PaTh2Ce3N6 [C2/m, #12] / r²SCAN / states at Fermi level with spin-orbit coupling: 0.58 per eV per atom
Au4Mn3 [I4/mmm, #139] / r²SCAN / states at Fermi level with spin-orbit coupling: 0.38 per eV per atom
AgPd2Sb2 [C2/m, #12] / r²SCAN / states at Fermi level with spin-orbit coupling: 0.34 per eV per atom
GaPtFe2 [P4/mmm, #123] / r²SCAN / states at Fermi level with spin-orbit coupling: 0.57 per eV per atom
Sn2Cu3Ca [C2/m, #12] / r²SCAN / states at Fermi level with spin-orbit coupling: 0.35 per eV per atom
Sn4Pd2Ce [Cmcm, #63] / r²SCAN / states at Fermi level with spin-orbit coupling: 0.42 per eV per atom
Tl2Mn2SnSe6 [C2/m] / r2SCAN+rVV10 / states at Fermi level with spin-orbit coupling: 0.34 per eV per atom
Pt8La2Sb [Amm2, #38] / r²SCAN / states at Fermi level with spin-orbit coupling: 0.49 per eV per atom
SnGa2Au8 [C2/m, #12] / r²SCAN / states at Fermi level with spin-orbit coupling: 0.36 per eV per atom
Ca3Au4Zn2Sn2 [P-3m1] / r²SCAN / states at Fermi level with spin-orbit coupling: 0.47 per eV per atom
Ir2Mg2La [I4/mmm, #139] / r²SCAN / states at Fermi level with spin-orbit coupling: 0.49 per eV per atom / cohesive energy with spin-orbit coupling: 4.51 eV/atom
BiSn3Au4Ba2 [P-4m2, #115] / r²SCAN / states at Fermi level with spin-orbit coupling: 0.45 per eV per atom
AgPuAsO [P4/nmm, #129] / r²SCAN / states at Fermi level with spin-orbit coupling: 0.50 per eV per atom
WVNb14 [P4/mmm, #123] / r²SCAN / states at Fermi level with spin-orbit coupling: 1.15 per eV per atom / cohesive energy with spin-orbit coupling: 6.32 eV/atom
BiPd2Ba2 [Immm, #71] / r2SCAN+rVV10 / states at Fermi level with spin-orbit coupling: 0.47 per eV per atom
InNi7Sb2 [I4/mmm, #139] / r²SCAN / states at Fermi level with spin-orbit coupling: 0.48 per eV per atom
AuSb2Te [R-3m, #166] / r2SCAN+rVV10 / states at Fermi level with spin-orbit coupling: 0.51 per eV per atom
Sn2InY [I4/mmm, #139] / r²SCAN / states at Fermi level with spin-orbit coupling: 0.36 per eV per atom
full-Heusler InHfRh2 / r²SCAN / states at Fermi level with spin-orbit coupling: 0.75 per eV per atom
SnNi5P [P4/mmm, #123] / r²SCAN / states at Fermi level with spin-orbit coupling: 0.61 per eV per atom
Ag3Te2S [Cmcm, #63] / r2SCAN+rVV10 / states at Fermi level with spin-orbit coupling: 0.29 per eV per atom
AmHgCsSe3 [Cmcm, #63] / r2SCAN+rVV10 / states at Fermi level with spin-orbit coupling: 0.48 per eV per atom
PaLaCs2S4 [P2/m, #10] / r2SCAN+rVV10 / states at Fermi level with spin-orbit coupling: 0.50 per eV per atom
W2TiSi6 [C222, #21] / r²SCAN / states at Fermi level with spin-orbit coupling: 0.31 per eV per atom / cohesive energy with spin-orbit coupling: 5.65 eV/atom
V5Ru4Ir [P4/mmm] / r²SCAN / states at Fermi level with spin-orbit coupling: 0.93 per eV per atom / cohesive energy with spin-orbit coupling: 5.70 eV/atom
Al3AuMg3Ge2 [P-62m, #189] / r²SCAN / states at Fermi level with spin-orbit coupling: 0.20 per eV per atom
RbAuBi2 [P2/m] / r2SCAN+rVV10 / states at Fermi level with spin-orbit coupling: 0.22 per eV per atom
Pb3Ba [R-3m, #166] / r²SCAN / states at Fermi level with spin-orbit coupling: 0.50 per eV per atom
Au2Co3Ta2 [R-3m, #166] / r²SCAN / states at Fermi level with spin-orbit coupling: 0.44 per eV per atom
SnPtNi4 [P6/mmm, #191] / r²SCAN / states at Fermi level with spin-orbit coupling: 1.13 per eV per atom
AlHf4N3 [P63/mmc] / r²SCAN / states at Fermi level with spin-orbit coupling: 0.23 per eV per atom / cohesive energy with spin-orbit coupling: 6.79 eV/atom
W3Y2Si4 [P21/c, #14] / r²SCAN / states at Fermi level with spin-orbit coupling: 0.27 per eV per atom / cohesive energy with spin-orbit coupling: 6.03 eV/atom